{"formula": "Cs2PdAs2", "sg": "Cmcm, #63", "xc": "r2SCAN+rVV10", "conventional cell volume (20 atoms) [Å³]": 630.8, "volume per atom [Å³]": 31.54}